Computed values

Formula  Method  Density [g/cm³]  Energy above competing phases [meV/atom]  Cohesive energy [eV/atom]
chalcopyrite CdSiSb2  r2SCAN+rVV10  5.33  79  2.90